Calculated properties

[PBEsol] CoTi2S4 (C2/m): unit-cell volume = 207.2 Å³, number of atoms in the cell = 14
[PBE] Ti2Ni2GaP (R3m): unit-cell volume (hexagonal axes, Z = 3) = 262.6 Å³
[MACE-MPA-0 (machine-learned potential)] AuScGa2 (Fm-3m): unit-cell volume (Z = 4) = 290.5 Å³, volume per atom = 18.16 Å³
[r²SCAN] Sr7Sn3O2 (Cmmm): unit-cell volume (24 atoms) = 681.1 Å³
[r²SCAN] Ag8Ga (I4/mmm, #139): unit-cell volume = 308.0 Å³, number of formula units Z = 2
[SevenNet-0 (machine-learned potential)] Mn2SbBi (P-6m2, #187): unit-cell volume = 87.29 Å³, number of formula units Z = 1
[PBEsol] Pb2SnHfS6 (Amm2, #38): unit-cell volume (20 atoms) = 499.0 Å³
[PBE] HfTi2N3 (C2/m, #12): unit-cell volume (Z = 4) = 248.7 Å³
[r2SCAN+U] NaFe2O3 (Pc): unit-cell volume (24 atoms) = 254.2 Å³
[r²SCAN] Se8S (C2): unit-cell volume = 523.1 Å³, number of atoms in the cell = 18, volume per atom = 29.06 Å³
[PET-OMat-S (machine-learned potential)] HfSi4C5 (P3m1, #156): unit-cell volume (Z = 1) = 115.8 Å³
[SOGGA] TiV5 (P2/m): unit-cell volume (Z = 1) = 80.77 Å³, volume per atom = 13.46 Å³